Calculated properties

Task: estimate the GFN1-xTB (tight binding) result for Ti4CN3 [Pm-3m].
Answer: unit-cell volume (8 atoms) 75.00 Å³

Q: What does MACE-MPA-0 (machine-learned potential) give for PdSc3N [No. 140]?
A: The volume of the conventional unit cell is 335.4 Å³ and the number of atoms in the cell is 20.

Task: estimate the r2SCAN+D4 result for ScY2O3Cl3 [No. 67].
Answer: unit-cell volume 596.5 Å³ and number of atoms in the cell 36

Task: estimate the r2SCAN result for RuTi4Ge [No. 156].
Answer: cell volume (72 atoms) 1111 Å³

Task: estimate the r2SCAN result for U2KSe6 [No. 71].
Answer: volume of the conventional unit cell 500.2 Å³, number of formula units Z 2 and volume per atom 27.79 Å³

Q: What does LDA give for Ni2AuIn3 [Cmmm]?
A: The cell volume (12 atoms) is 214.3 Å³ and the volume per atom is 17.86 Å³.

Task: estimate the PBEsol result for AlGaInP3 [No. 156].
Answer: unit cell volume 131.3 Å³, number of formula units Z 1 and volume per atom 21.88 Å³

Task: estimate the r2SCAN+rVV10 result for PbHS [P21/c].
Answer: volume of the conventional unit cell (Z = 4) 284.6 Å³

Q: What does PBE give for Na2CO3 [P63/mmc]?
A: The unit-cell volume (Z = 2) is 153.0 Å³.

Q: What does r2SCAN give for ZnRhY3 [No. 69]?
A: The unit cell volume is 950.4 Å³, the number of formula units Z is 8 and the volume per atom is 23.76 Å³.

Q: What does HSE06 give for cubic BaF2 [Fm-3m]?
A: The conventional cell volume (12 atoms) is 239.2 Å³ and the volume per atom is 19.93 Å³.

Q: What does PBE give for BiInCu4 [No. 187]?
A: The volume of the conventional unit cell (6 atoms) is 103.5 Å³.